Calculated properties

[r²SCAN] BaSnNbN3 (P21/c): calculated min. direct gap = 1.40 eV
[r2SCAN+rVV10] Rb3CePu2Te6 (C2/m, monoclinic): largest on-site spin moment (sphere-integrated) = 4.98 Bohr magnetons
[r2SCAN+rVV10] CaMnBi2 (P4/nmm), (001) surface, ending in Ca over Bi and, on the other side, ending in 2 Bi over Ca: γ_avg = 0.91 J/m², mean direction-averaged surface stress (tensile positive) = 0.5 N/m
[r²SCAN] RbPaNb2O8 (P-3m1, trigonal): 4p orbital population per Rb atom (occupied states) = 6.0, normalized first moment of the occupied Rb 4p projected density of states about the VBM = -8.22 eV, 6d orbital population per Pa atom (occupied states) = 1.6, normalized first moment of the occupied Pa 6d projected density of states about the VBM = -2.82 eV, 5f orbital population per Pa atom (occupied states) = 1.4, normalized first moment of the occupied Pa 5f projected density of states about the VBM = -1.77 eV
[r²SCAN] Tb2Co2I (P63/mmc): λ at the reflectance dip = 660 nm, reflectance at the dip minimum = 41 %
[r2SCAN shifted to the HSE06 gap] CaHgF6 (R-3, rhombohedral): calculated onset energy in excess of the band gap Eg = 0.89 eV, direct-transition absorption onset at α = 10 × 10⁴ cm⁻¹ = 3.42 eV, α_direct at λ = 589 nm = 0.00 per μm, ideal PCE at 0.5 μm absorber thickness (direct transitions only) = 1.5 %
[r²SCAN] MgLuAlO4 (Imma, orthorhombic), +2% [010] uniaxial strain, lateral dimensions fixed: static dielectric constant ε0 = 13.1
[r²SCAN] Sr2YPtO6 (P21/c, monoclinic): one-dimensional rms displacement of Sr atoms at 298 K = 0.091 Å, one-dimensional rms displacement of Y atoms at 298 K = 0.063 Å, one-dimensional rms displacement of Pt atoms at 298 K = 0.052 Å, one-dimensional rms displacement of O atoms at 298 K = 0.092 Å
[r²SCAN] TaSn2 (I4/mcm, tetragonal): DOS near EF (about ±0.4 eV) = 0.514 states/eV per atom
[r2SCAN+rVV10] LiF(100) [Fm-3m]/Cu3VSe4(100) [P-43m]: shortest interatomic distance across the interface = 1.93 Å
[HSE] BaYbF4 (I41/amd, tetragonal): calculated min. direct gap = 2.16 eV
[r2SCAN with HSE06 band edges] Ga8As7P (F-43m, cubic), arsenic-on-gallium antisite defect, 16e Wyckoff site, (x, y, z) = (0.13, 0.13, 0.13) (remark: further charges may be stable): 0–0 transition energy for electron capture starting from charge state +1 = 0.75 eV, dFC (electron capture, initial charge state +1) = 0.17 eV, average phonon energy for electron capture in charge state +1 = 23 meV, lower-bound Huang-Rhys factor for capture of an electron by the defect with charge +1 = 7.2, classical electron capture barrier for charge state +1 = 0.52 eV, vertical emission energy for radiative electron capture by the +1 state = 0.59 eV
[GGA-PBEsol] BaFeRhO6 (P312, trigonal) (remark: doubtful): C13 = 57.43 GPa, C33 = 107.6 GPa, C44 = 33.49 GPa, maximum site-projected spin moment = 1.775 Bohr magnetons, Poisson's ratio νH in the Hill approximation = 0.332, longitudinal sound speed in the polycrystalline material = 5.346 km/s
[r2SCAN+rVV10] K4EuP2S8 (Ibam, orthorhombic): magnetic moment per atom = 0.47 μ_B/atom
[r²SCAN] Li4YPu3S8 (R-3m, rhombohedral): cell volume per atom = 21.2 Å³ per atom
[HSE] NaBrF6 (R-3, rhombohedral): calculated min. direct gap = 5.36 eV, calculated Eg (with SOC) = 5.18 eV, calculated Eg^dir (with SOC) = 5.19 eV
[r²SCAN] CsCuHgF6 (Imma): average QTAIM atomic volume of Cs = 35.9 Å^3, average QTAIM atomic volume of Cu = 6.9 Å^3, average QTAIM atomic volume of Hg = 18.2 Å^3, average QTAIM atomic volume of F = 14.5 Å^3
[r²SCAN] FeSi2 (P4/mmm), Fe and Si on each other's sites, charge: 0: formation energy of a pair of neighbouring anti-site defects = 3.69 eV
[RPA+ on r2SCAN's orbitals] STO (SrTiO3), Ru_i diffusion, tetragonal, singly positive, unpaired electrons: 1 (remark: The search reached its limit of time before it had tried every likely hop, so a lower path is likelier than usual; The lowest form's or the saddle's largest moves, in the smaller cell and then in HSE06, add up to over 0.8 Å, so HSE06's value is less sure; r2SCAN's gap at that k-point is only 0.22 eV in one structure, and the RPA is unsure at small gaps; r2SCAN's own value at that k-point differs by 0.49 eV from that with the cell's usual sampling, so the defect's levels disperse or its state differs; The program warned of lost_moment; this method missed its lab check): barrier to long-range migration in 3D = 1.83 eV
[HSE] K2Li2TiSe4 (C222, orthorhombic): calculated lowest direct bandgap = 2.703 eV
[PBE0] m-zirconium dioxide, pair made of a strontium-on-zirconium substitution and a magnesium-on-zirconium substitution (remark: the host may rearrange around Mg_Zr–Sr_Zr(-2)): binding energy of the complex (Mg_Zr[0] + Sr_Zr[2−] → (Mg_Zr-Sr_Zr)[2−], energy released on pairing) = 1.22 eV
[r²SCAN] Ba2PtIrN2 (Pmmm): real permittivity ε′ at 633 nm = 0.25, Im(ε) at 633 nm = 4.8
[r²SCAN] NbNiGa (F-43m): splitting of the top two valence bands = 0.00 eV
[r²SCAN] MgHf2Au6 (C2/m, monoclinic): principal component of the electric field gradient at the magnesium site = 0.24 ×10²¹ V/m², asymmetry parameter of the electric field gradient at Mg = 0.31, magnitude of the Mg quadrupole coupling constant = 1.16 MHz, highest nuclear quadrupole resonance frequency of magnesium = 0.341 MHz, principal component of the electric field gradient at the hafnium site = -5.98 ×10²¹ V/m², asymmetry parameter of the electric field gradient at Hf = 0.78
[r2SCAN+rVV10] Ba8AuSb5 (I-4): ΔEf = -1.26 eV/atom
[r²SCAN] Ca3Si2O7 (Ima2): elastic modulus c44 = 54.1 GPa, elastic modulus c55 = 43.6 GPa, elastic modulus c66 = 57.7 GPa
[HSE06+SOC] KVO2(SeO4)·3H2O (P21, monoclinic), n-type carriers: Seebeck coefficient at 900 K and a carrier concentration of 1e+18 cm⁻³ = -797 μV/K, Seebeck coefficient at 900 K and a carrier concentration of 1e+19 cm⁻³ = -598 μV/K, Seebeck coefficient at 900 K and a carrier concentration of 1e+20 cm⁻³ = -399 μV/K, Seebeck coefficient at 900 K and a carrier concentration of 1e+21 cm⁻³ = -196 μV/K
[HSE] Na3Sc3Ga2N6 (P-6, hexagonal): calculated lowest direct bandgap = 1.031 eV
[r²SCAN] MnNi2PdPt (P21/m, monoclinic): D(EF) = 0.73 per eV per atom
[r²SCAN] MgTi2Cu3 (P4/mmm): ΔEf = -0.08 eV/atom
[r²SCAN] Hf4Ni4Ga2SbAs (I-42m, tetragonal): cell volume per atom = 17.1 Å³ per atom
[HSE] Li4RaN2 (I41/amd, tetragonal): calculated min. direct gap = 1.44 eV, calculated Eg (with SOC) = 1.01 eV, calculated Eg^dir (with SOC) = 1.39 eV